Simulation summary

GGA-PBEsol predicts that Cs2MnF5 (P4/mmm) (+0.5% biaxial strain in the (001) plane) (remark: not the ground state) has a magnetic moment per atom of 0.5 μB per atom.

r2SCAN+rVV10 predicts that Pr$_5$Pd$_2$Bi (I4/mcm) has a rigidity modulus of 16 GPa and a modulus of elasticity of 45 GPa.

r2SCAN meta-GGA gives PtCu$_{14}$Zn (Amm2) a ρλ figure of merit along the worst transport axis of 14.2 ×10⁻¹⁶ Ω m².

r2SCAN+SOC predicts that electrons in SrInTaO5 (C2/c) has a largest ratio of power factor to scattering time at room temperature of 2.8 ×10¹⁰ W/(m K² s), a largest ratio of power factor to scattering time at 600 K of 7.6 ×10¹⁰ W/(m K² s) and a largest ratio of power factor to scattering time at 900 K of 13 ×10¹⁰ W/(m K² s).